{"formula": "rhombohedral lutetium copper sulfide LuCu₃S₃", "sg": "R-3", "xc": "r2SCAN with the gap of HSE06, with independent particles", "highest principal refractive index n_max (1310 nm)": 2.92}